First-principles data

Formula; Symmetry; Theory; Result
Ir₄P₄Te₃S; R3, no. 146; DFT-r2SCAN; "conventional cell volume (hexagonal axes) 642.0 Å³; number of atoms in the cell 36"
Al2SiO4(OH)2; Pnma; r²SCAN+D3; "conventional cell volume 353.3 Å³; number of atoms in the cell 44"